Computed values

formula & space group & theory & result \\
\hline
HfTiRh$_{2}$ intermetallic & No. 123 & r²SCAN & ε$_{2}$ at 3 eV excluding the intraband (Drude) term 16; ε$_{2}$ at 5 eV excluding the intraband (Drude) term 14 \\
Ba$_{4}$Sr$_{2}$Ca$_{3}$ intermetallic & No. 12 & r²SCAN & net spin moment 0.0 Bohr magnetons per atom \\